Computed values

monoclinic HfO2 [P21/c], Sc on Hf's site next to Sr on Hf's site by r²SCAN => lowest energy found relative to the nearest pair (charge -3, 4.54 Å apart) -0.07 eV
cubic BN [F-43m], S–C complex (SN–CB) by r²SCAN (remark: C_B–S_N can rearrange into a lower defect) => lowest energy found relative to the nearest pair (charge +2, 2.99 Å apart) 0.19 eV
monoclinic O$_2$Zr [P2$_1$/c], Y–Ta complex (YZr–TaZr) by r²SCAN => lowest energy found relative to the nearest pair (charge 0, 4.56 Å apart) 0.13 eV
diamond (C), P–Mg complex (PC–MgC) by r²SCAN => lowest energy found relative to the nearest pair (charge -1, 2.52 Å apart) -0.98 eV, lowest energy found relative to the nearest pair (charge -1, 2.95 Å apart) -0.39 eV, lowest energy found relative to the nearest pair (charge -1, 3.56 Å apart) -0.02 eV